Calculated properties

crystal & space group & theory & distance to the convex hull [meV per atom] & cohesion energy [eV/atom] & DOS at the Fermi level [per eV per atom] & bare linear specific-heat coefficient γb [mJ/(mol K²)] & D_calc [g/cm^3] & formation energy with SOC [eV/atom] \\
\hline
Cu3Pt12Mn & P4/mmm & r²SCAN & 4 & 5.42 & 0.78 & 29.4 & 18.44 & -0.213 \\